Calculated properties

Crystal; Space group; Method; Plasma frequency [eV]; Root-mean-square Fermi velocity [×10⁵ m/s]; λ × ρ0 [×10⁻¹⁶ Ω m²]; Smallest principal plasma frequency [eV]; ωp,max [eV]; Product of resistivity and electron mean free path along the most favourable axis [×10⁻¹⁶ Ω m²]
tetragonal scandium titanium gallium nitride Sc₂TiGaN; P4/mmm; r²SCAN; 2.84; 3.49; 21.6; 2.62; 3.24; 17.2